{"formula": "NbTe2", "sg": "Fmm2", "xc": "r2SCAN+rVV10", "absorption cross section per unit volume of a small sphere in water from 400 to 700 nm [μm²/μm³]": 7.1, "absorption cross section per unit volume of a small sphere in water from 700 to 1350 nm [μm²/μm³]": 3.4}
{"formula": "ordered AuSb0.5As0.5", "sg": "R-3m", "xc": "DFT (r2SCAN)", "absorption cross section per unit volume of a small sphere in water from 400 to 700 nm [μm²/μm³]": 9.2, "absorption cross section per unit volume of a small sphere in water from 700 to 1350 nm [μm²/μm³]": 1.5}
{"formula": "PdAu4Zn3", "sg": "I4/mmm", "xc": "DFT (r2SCAN)", "absorption cross section per unit volume of a small sphere in water from 400 to 700 nm [μm²/μm³]": 22, "absorption cross section per unit volume of a small sphere in water from 700 to 1350 nm [μm²/μm³]": 2.4}
{"formula": "CaPd12Bi3", "sg": "P4/mmm", "xc": "DFT (r2SCAN)", "absorption cross section per unit volume of a small sphere in water from 400 to 700 nm [μm²/μm³]": 13, "absorption cross section per unit volume of a small sphere in water from 700 to 1350 nm [μm²/μm³]": 3.9}
{"formula": "DyCuAl", "sg": "P-62m", "xc": "DFT (r2SCAN)", "absorption cross section per unit volume of a small sphere in water from 400 to 700 nm [μm²/μm³]": 16, "absorption cross section per unit volume of a small sphere in water from 700 to 1350 nm [μm²/μm³]": 5.5}
{"formula": "Y4Pt3Ag", "sg": "Pm", "xc": "DFT (r2SCAN)", "absorption cross section per unit volume of a small sphere in water from 400 to 700 nm [μm²/μm³]": 20, "absorption cross section per unit volume of a small sphere in water from 700 to 1350 nm [μm²/μm³]": 7.0}
{"formula": "RhPdAl4", "sg": "C2/m", "xc": "DFT (r2SCAN)", "absorption cross section per unit volume of a small sphere in water from 400 to 700 nm [μm²/μm³]": 11, "absorption cross section per unit volume of a small sphere in water from 700 to 1350 nm [μm²/μm³]": 4.2}
{"formula": "HfS", "sg": "P63/mmc", "xc": "DFT (r2SCAN)", "absorption cross section per unit volume of a small sphere in water from 400 to 700 nm [μm²/μm³]": 16, "absorption cross section per unit volume of a small sphere in water from 700 to 1350 nm [μm²/μm³]": 5.6}
{"formula": "Rh2WO6", "sg": "P4_2/mnm", "xc": "DFT (r2SCAN)", "absorption cross section per unit volume of a small sphere in water from 400 to 700 nm [μm²/μm³]": 13, "absorption cross section per unit volume of a small sphere in water from 700 to 1350 nm [μm²/μm³]": 1.0}
{"formula": "Pd3AuSn2", "sg": "P-3m1", "xc": "DFT (r2SCAN)", "absorption cross section per unit volume of a small sphere in water from 400 to 700 nm [μm²/μm³]": 25, "absorption cross section per unit volume of a small sphere in water from 700 to 1350 nm [μm²/μm³]": 4.9}
{"formula": "Ca2ZnIn3", "sg": "Pmm2", "xc": "DFT (r2SCAN)", "absorption cross section per unit volume of a small sphere in water from 400 to 700 nm [μm²/μm³]": 22, "absorption cross section per unit volume of a small sphere in water from 700 to 1350 nm [μm²/μm³]": 3.3}
{"formula": "YRh5InAs2", "sg": "P4/mmm", "xc": "DFT (r2SCAN)", "absorption cross section per unit volume of a small sphere in water from 400 to 700 nm [μm²/μm³]": 16, "absorption cross section per unit volume of a small sphere in water from 700 to 1350 nm [μm²/μm³]": 3.0}